| Formula | Symmetry | Method | Result |
|---|---|---|---|
| Zr3TiO8 | R-3m | SevenNet-0 (machine-learned potential) | cell volume (hexagonal axes, 36 atoms) 392.5 Å³ |
| In2AlGaS3Se | Pm | PBEsol | cell volume 175.6 Å³; number of atoms in the cell 8; volume per atom 21.95 Å³ |